| Crystal | Symmetry | System | Theory | Remark | Result |
|---|---|---|---|---|---|
| chalcopyrite MgSiAs2 | - | free carriers (electrons) | r²SCAN + spin-orbit coupling | - | Seebeck coefficient at 900 K and a carrier concentration of 1e+18 cm⁻³ -552 uV/K; Seebeck coefficient at 900 K and a carrier concentration of 1e+19 cm⁻³ -358 uV/K; Seebeck coefficient at 900 K and a carrier concentration of 1e+20 cm⁻³ -199 uV/K; Seebeck coefficient at 900 K and a carrier concentration of 1e+21 cm⁻³ -100 uV/K |
| Ge5Si11 | P1 | holes | r²SCAN + spin-orbit coupling | The undoped crystal's own electrons and holes change the coefficient by 10 μV/K or more up to 10¹⁹ per cm³ at 900 K, and the second set's often at heavier doping and lower temperature too. Those values hang on the gap, and on giving electrons and holes the same relaxation time. r2SCAN usually makes a gap too narrow. HSE06 gives these bands a gap of 1.03 eV | Seebeck coefficient at 900 K and a carrier concentration of 1e+18 cm⁻³ 176 uV/K; Seebeck coefficient at 900 K and a carrier concentration of 1e+19 cm⁻³ 416 uV/K; Seebeck coefficient at 900 K and a carrier concentration of 1e+20 cm⁻³ 246 uV/K; Seebeck coefficient at 900 K and a carrier concentration of 1e+21 cm⁻³ 80 uV/K |
| orthorhombic Ca3Al2Ge2 | Immm | free carriers (electrons) | r²SCAN + spin-orbit coupling | The undoped crystal's own electrons and holes change the coefficient by 10 μV/K or more up to 10²¹ per cm³ at 300 K, up to 10²¹ at 600 K and up to 10²¹ at 900 K, and the second set's often at heavier doping and lower temperature too. Those values, of which some even have their sign reversed, hang on the overlap, and on giving electrons and holes the same relaxation time. r2SCAN can close a real gap. HSE06 gives these bands no gap | Seebeck coefficient at 900 K and a carrier concentration of 1e+18 cm⁻³ -4 uV/K; Seebeck coefficient at 900 K and a carrier concentration of 1e+19 cm⁻³ -4 uV/K; Seebeck coefficient at 900 K and a carrier concentration of 1e+20 cm⁻³ -3 uV/K; Seebeck coefficient at 900 K and a carrier concentration of 1e+21 cm⁻³ -1 uV/K |
| monoclinic TeS2O8 | C2/m | valence-band holes | r²SCAN + spin-orbit coupling | The holes are so heavy that they may hop rather than move in bands, which the calculation assumes | Seebeck coefficient at 900 K and a carrier concentration of 1e+18 cm⁻³ 828 uV/K; Seebeck coefficient at 900 K and a carrier concentration of 1e+19 cm⁻³ 630 uV/K; Seebeck coefficient at 900 K and a carrier concentration of 1e+20 cm⁻³ 431 uV/K; Seebeck coefficient at 900 K and a carrier concentration of 1e+21 cm⁻³ 228 uV/K |
| orthorhombic CoB | Pnma | valence-band holes | r²SCAN + spin-orbit coupling | The undoped crystal's own electrons and holes change the coefficient by 10 μV/K or more up to 10²¹ per cm³ at 300 K, up to 10²¹ at 600 K and up to 10²¹ at 900 K, and the second set's often at heavier doping and lower temperature too. Those values, of which some even have their sign reversed, hang on the overlap, and on giving electrons and holes the same relaxation time. r2SCAN can close a real gap. HSE06 gives these bands a gap of 0.11 eV | Seebeck coefficient at 900 K and a carrier concentration of 1e+18 cm⁻³ -26 uV/K; Seebeck coefficient at 900 K and a carrier concentration of 1e+19 cm⁻³ -26 uV/K; Seebeck coefficient at 900 K and a carrier concentration of 1e+20 cm⁻³ -21 uV/K; Seebeck coefficient at 900 K and a carrier concentration of 1e+21 cm⁻³ 27 uV/K |
| AgAlS2 | P3m1 | holes | HSE06 + spin-orbit coupling | - | Seebeck coefficient at 900 K and a carrier concentration of 1e+18 cm⁻³ 796 uV/K; Seebeck coefficient at 900 K and a carrier concentration of 1e+19 cm⁻³ 598 uV/K; Seebeck coefficient at 900 K and a carrier concentration of 1e+20 cm⁻³ 400 uV/K; Seebeck coefficient at 900 K and a carrier concentration of 1e+21 cm⁻³ 214 uV/K |
| rhombohedral Sb4Se3 | R-3m | valence-band holes | r²SCAN + spin-orbit coupling | The undoped crystal's own electrons and holes change the coefficient by 10 μV/K or more up to 10¹⁹ per cm³ at 300 K, up to 10²⁰ at 600 K and up to 10²⁰ at 900 K, and the second set's often at heavier doping and lower temperature too. Those values, of which some even have their sign reversed, hang on the gap, and on giving electrons and holes the same relaxation time. r2SCAN usually makes a gap too narrow. HSE06 gives these bands a gap of 0.04 eV | Seebeck coefficient at 900 K and a carrier concentration of 1e+19 cm⁻³ 13 uV/K; Seebeck coefficient at 900 K and a carrier concentration of 1e+20 cm⁻³ 94 uV/K; Seebeck coefficient at 900 K and a carrier concentration of 1e+21 cm⁻³ 52 uV/K |
| monoclinic ErCl3 | C2/m | valence-band holes | HSE06 | - | Seebeck coefficient at 900 K and a carrier concentration of 1e+18 cm⁻³ 774 uV/K; Seebeck coefficient at 900 K and a carrier concentration of 1e+19 cm⁻³ 575 uV/K; Seebeck coefficient at 900 K and a carrier concentration of 1e+20 cm⁻³ 378 uV/K; Seebeck coefficient at 900 K and a carrier concentration of 1e+21 cm⁻³ 193 uV/K |
| orthorhombic Ba2Si5N8 | Pmn21 | free carriers (electrons) | HSE06 + spin-orbit coupling | - | Seebeck coefficient at 900 K and a carrier concentration of 1e+18 cm⁻³ -704 uV/K; Seebeck coefficient at 900 K and a carrier concentration of 1e+19 cm⁻³ -506 uV/K; Seebeck coefficient at 900 K and a carrier concentration of 1e+20 cm⁻³ -308 uV/K; Seebeck coefficient at 900 K and a carrier concentration of 1e+21 cm⁻³ -123 uV/K |
| rhombohedral HfSe2 | R-3m | free carriers (electrons) | HSE06 + spin-orbit coupling | - | Seebeck coefficient at 900 K and a carrier concentration of 1e+18 cm⁻³ -435 uV/K; Seebeck coefficient at 900 K and a carrier concentration of 1e+19 cm⁻³ -473 uV/K; Seebeck coefficient at 900 K and a carrier concentration of 1e+20 cm⁻³ -283 uV/K; Seebeck coefficient at 900 K and a carrier concentration of 1e+21 cm⁻³ -117 uV/K |
| hexagonal CdS | P63mc | valence-band holes | HSE06 + spin-orbit coupling | - | Seebeck coefficient at 900 K and a carrier concentration of 1e+18 cm⁻³ 724 uV/K; Seebeck coefficient at 900 K and a carrier concentration of 1e+19 cm⁻³ 526 uV/K; Seebeck coefficient at 900 K and a carrier concentration of 1e+20 cm⁻³ 330 uV/K; Seebeck coefficient at 900 K and a carrier concentration of 1e+21 cm⁻³ 151 uV/K |
| cubic NaSbF6 | Fm-3m | free carriers (electrons) | r²SCAN + spin-orbit coupling | - | Seebeck coefficient at 900 K and a carrier concentration of 1e+18 cm⁻³ -622 uV/K; Seebeck coefficient at 900 K and a carrier concentration of 1e+19 cm⁻³ -424 uV/K; Seebeck coefficient at 900 K and a carrier concentration of 1e+20 cm⁻³ -232 uV/K; Seebeck coefficient at 900 K and a carrier concentration of 1e+21 cm⁻³ -78 uV/K |
| kesterite-type Cu2ZnSnSe4 | - | valence-band holes | r²SCAN + spin-orbit coupling | The undoped crystal's own electrons and holes change the coefficient by 10 μV/K or more up to 10¹⁹ per cm³ at 300 K, up to 10²⁰ at 600 K and up to 10²⁰ at 900 K, and the second set's often at heavier doping and lower temperature too. Those values, of which some even have their sign reversed, hang on the gap, and on giving electrons and holes the same relaxation time. r2SCAN usually makes a gap too narrow. HSE06 gives these bands a gap of 0.75 eV | Seebeck coefficient at 900 K and a carrier concentration of 1e+18 cm⁻³ -69 uV/K; Seebeck coefficient at 900 K and a carrier concentration of 1e+19 cm⁻³ -19 uV/K; Seebeck coefficient at 900 K and a carrier concentration of 1e+20 cm⁻³ 246 uV/K; Seebeck coefficient at 900 K and a carrier concentration of 1e+21 cm⁻³ 155 uV/K |
| hexagonal BaAgSb | P63/mmc | free carriers (electrons) | HSE06 + spin-orbit coupling | - | Seebeck coefficient at 900 K and a carrier concentration of 1e+18 cm⁻³ 23 uV/K; Seebeck coefficient at 900 K and a carrier concentration of 1e+19 cm⁻³ -229 uV/K; Seebeck coefficient at 900 K and a carrier concentration of 1e+20 cm⁻³ -262 uV/K; Seebeck coefficient at 900 K and a carrier concentration of 1e+21 cm⁻³ -124 uV/K |
| monoclinic TlAlF4 | C2/c | valence-band holes | r²SCAN + spin-orbit coupling | - | Seebeck coefficient at 900 K and a carrier concentration of 1e+18 cm⁻³ 843 uV/K; Seebeck coefficient at 900 K and a carrier concentration of 1e+19 cm⁻³ 644 uV/K; Seebeck coefficient at 900 K and a carrier concentration of 1e+20 cm⁻³ 446 uV/K; Seebeck coefficient at 900 K and a carrier concentration of 1e+21 cm⁻³ 246 uV/K |
| orthorhombic Ca3Sn2O7 | Cmcm | free carriers (electrons) | r²SCAN + spin-orbit coupling | - | Seebeck coefficient at 900 K and a carrier concentration of 1e+18 cm⁻³ -534 uV/K; Seebeck coefficient at 900 K and a carrier concentration of 1e+19 cm⁻³ -338 uV/K; Seebeck coefficient at 900 K and a carrier concentration of 1e+20 cm⁻³ -156 uV/K |